{"formula": "BaYMn2S5", "sg": "P4/mmm", "xc": "r2SCAN", "daylight transmittance of a 10 nm film [%]": 72, "hyperbolic bandwidth [eV]": 0.72, "⟨ε_2^inter⟩ (800–2500 nm)": 0.24}
{"formula": "LaPd2Pt", "sg": "#123", "xc": "r2SCAN", "daylight transmittance of a 10 nm film [%]": 19, "hyperbolic bandwidth [eV]": 0.00, "⟨ε_2^inter⟩ (800–2500 nm)": 0.77}
{"formula": "Sc6CO3N2", "sg": "C2/m", "xc": "r2SCAN", "daylight transmittance of a 10 nm film [%]": 91, "hyperbolic bandwidth [eV]": 0.00, "⟨ε_2^inter⟩ (800–2500 nm)": 0.39}
{"formula": "C6Cs", "sg": "#194", "xc": "r2SCAN", "daylight transmittance of a 10 nm film [%]": 94, "hyperbolic bandwidth [eV]": 0.86, "⟨ε_2^inter⟩ (800–2500 nm)": 1.3}
{"formula": "Au3Ir2La6Pt", "sg": "#12", "xc": "r2SCAN", "daylight transmittance of a 10 nm film [%]": 49, "hyperbolic bandwidth [eV]": 0.00, "⟨ε_2^inter⟩ (800–2500 nm)": 27}
{"formula": "Ni3Cu", "sg": "Pmmm", "xc": "r2SCAN", "daylight transmittance of a 10 nm film [%]": 24, "hyperbolic bandwidth [eV]": 0.00, "⟨ε_2^inter⟩ (800–2500 nm)": 44}
{"formula": "Au3InSr4", "sg": "#25", "xc": "r2SCAN", "daylight transmittance of a 10 nm film [%]": 52, "hyperbolic bandwidth [eV]": 0.00, "⟨ε_2^inter⟩ (800–2500 nm)": 32}